Calculated properties

[r2SCAN+rVV10] Ba3IrPt (space group R-3m, rhombohedral) (remark: metallic, and in good metals electrons carry most of the heat): bulk-to-shear modulus ratio = 3.41, speed of sound (longitudinal) = 2.12 km/s, shear wave velocity = 0.97 km/s, vm = 1.09 km/s, Debye temperature (ΘD) = 95 K, κph,min = 0.19 W/mK
[HSE06] Cu2C5NH4SCl(010) slab (space group Pc, monoclinic), Cl-terminated, with Cu and Cu beneath, from the bulk band edges: surface EA = 3.4 eV